Computed values

- LaAu₂ZnGa (F222, orthorhombic): PBEsol N(E) within ~0.4 eV of E_F 0.597 states/eV per atom
- Hf₂Ge (I4/mcm, tetragonal), Sb_{Hf}, 1 of 16 replaced: r2SCAN N(E) within ~0.4 eV of E_F 0.384 states/eV per atom
- L12 NbRh₃: HSEsol N(E) within ~0.4 eV of E_F 0.385 states/eV per atom
- Zr3GaC (Cmcm): HISS N(E) within ~0.4 eV of E_F 0.445 states/eV per atom
- NiCu5 (Amm2), neutral Cu vacancy (site 1 of 5), 36-atom cell: PBEsol N(E) within ~0.4 eV of E_F 0.557 states/eV per atom
- Ti₆NO₂ (P3̄1m, trigonal), Oᵢ⁰, simulation box of 27 atoms: SCAN+rVV10 N(E) within ~0.4 eV of E_F 0.570 states/eV per atom
- Ba3SrGa4Si4 (P-6m2), -1.5% uniaxial strain along [0001]: r2SCAN N(E) within ~0.4 eV of E_F 0.402 states/eV per atom, strain energy 1.558 meV atom⁻¹, longitudinal stress in uniaxial tension (+) or compression (−) -1.255 GPa
- Pt₁₂NbAl₁₇ (P3̄1m, trigonal): r2SCAN N(E) within ~0.4 eV of E_F 0.240 states/eV per atom
- Sb6SeS5 (P1), at 2 GPa: rev-vdW-DF2 N(E) within ~0.4 eV of E_F 0.212 states/eV per atom
- ZrRhAs (P31m, trigonal), V_{Rh}⁰, simulation box of 27 atoms: HSE06 N(E) within ~0.4 eV of E_F 0.313 states/eV per atom
- W₂TiMoTe₈ (Pmm2, orthorhombic), Ti_{Te}⁰ (next to 1 Mo and 2 W), simulation box of 24 atoms: rev-vdW-DF2 N(E) within ~0.4 eV of E_F 0.572 states/eV per atom
- YSi₃ (I4/mmm, tetragonal): MS-B86bl N(E) within ~0.4 eV of E_F 0.352 states/eV per atom
- Ni₄GeSi (P4mm, tetragonal), V_{Ni}⁰ (5-fold site), simulation box of 24 atoms: rSCAN N(E) within ~0.4 eV of E_F 0.305 states/eV per atom
- PtAg₃ (P6̄m2, hexagonal), Mg_{Ag} (next to 12 Ag), 16.7% Mg-doped: BLYP N(E) within ~0.4 eV of E_F 0.387 states/eV per atom
- Fe₃Pt₄PdNi₄ (Pm, monoclinic), Pt_{Fe}⁰ (next to 5 Ni and 7 Pt), simulation box of 24 atoms: PBEsol N(E) within ~0.4 eV of E_F 0.973 states/eV per atom, degree of spin polarisation around E_F -37.39 %, total spin moment per cell 23.92 Bohr magnetons, max. atomic spin moment m_s 3.091 Bohr magnetons
- HfCoPt₂ (P4/mmm, tetragonal), Au_{Pt}, 6.25% Au-doped: PBEsol N(E) within ~0.4 eV of E_F 0.600 states/eV per atom, degree of spin polarisation around E_F -50.83 %, total spin moment per cell 5.707 Bohr magnetons, max. atomic spin moment m_s 0.764 Bohr magnetons
- ZrIrP (P31m, trigonal): HSE06 N(E) within ~0.4 eV of E_F 0.413 states/eV per atom
- WCr2PtC (P4/mmm), +1% biaxial strain in the (001) plane: AM05 N(E) within ~0.4 eV of E_F 0.969 states/eV per atom, max. atomic spin moment m_s 1.236 Bohr magnetons
- HfNiSi₄ (C2/m, monoclinic): LDA N(E) within ~0.4 eV of E_F 0.344 states/eV per atom
- TaVSi₆C₈ (Pm, monoclinic), uniaxially strained by +3% along [100]: r2SCAN N(E) within ~0.4 eV of E_F 0.192 states/eV per atom, degree of spin polarisation around E_F 3.25 %, max. atomic spin moment m_s 0.815 Bohr magnetons, strain energy 12.40 meV atom⁻¹, longitudinal stress in uniaxial tension (+) or compression (−) 11.98 GPa
- TaW₂SnS₈, Cl_{S} (next to 3 W) in a sheet, 1 of 32 replaced: HSE06 N(E) within ~0.4 eV of E_F 0.165 states/eV per atom
- Hf₃V₂Ge₃ (P6₃/mcm, hexagonal): HSE06 N(E) within ~0.4 eV of E_F 0.414 states/eV per atom
- indium bismuthide (InBi) (P4/nmm, tetragonal): HSE06 N(E) within ~0.4 eV of E_F 0.205 states/eV per atom
- GeSi₂C₂Sn (P1, triclinic), V_{C}⁰ (site 1 of 3), simulation box of 24 atoms: PBEsol N(E) within ~0.4 eV of E_F 0.086 states/eV per atom
- MgZnHf₄In₆ (C2/m, monoclinic): PBEsol N(E) within ~0.4 eV of E_F 0.391 states/eV per atom, Voigt–Reuss–Hill shear modulus 53.77 GPa, VRH Young's modulus 136.0 GPa, maximum zone-centre phonon frequency ω_max of the modelled cell 261.2 cm^-1, energy of mixing ΔE_mix (reference states: MgHf₂In₃ and ZnHf₂In₃, both in space group Cmmm) 4.631 meV atom⁻¹, ν_H 0.264
- TaMoN (P4/nmm), Sb substituting for Mo, 6.25% Sb: PBEsol N(E) within ~0.4 eV of E_F 0.286 states/eV per atom
- Ca₂Co₄B₄ON (Cmmm, orthorhombic), uniaxially strained by -1.2% along [100]: r2SCAN+rVV10 N(E) within ~0.4 eV of E_F 0.491 states/eV per atom, strain energy 1.532 meV atom⁻¹, longitudinal stress in uniaxial tension (+) or compression (−) -4.190 GPa
- diniobium carbide (Nb₂C) (P3̄m1, trigonal), Fe_{Nb}, 1 of 18 replaced: SCAN+rVV10 N(E) within ~0.4 eV of E_F 0.473 states/eV per atom
- titanium monoboride (TiB) (P2₁/m, monoclinic): r2SCAN N(E) within ~0.4 eV of E_F 0.516 states/eV per atom, maximum zone-centre phonon frequency ω_max of the modelled cell 748.1 cm^-1
- Ta2VPd9 (P4/mmm), neutral Pd vacancy (site 3 of 4), 24-atom cell: r2SCAN (remark: not the ground state) N(E) within ~0.4 eV of E_F 0.608 states/eV per atom, degree of spin polarisation around E_F 33.60 %, total spin moment per cell 6.18 Bohr magnetons, max. atomic spin moment m_s 2.354 Bohr magnetons
- MgY2Rh3 (P-3m1): PBEsol N(E) within ~0.4 eV of E_F 0.352 states/eV per atom
- Mo₃ReS₆Te₂ (Pmm2, orthorhombic), V_{S}⁰ (site 3 of 3), simulation box of 24 atoms: rVV10 N(E) within ~0.4 eV of E_F 0.363 states/eV per atom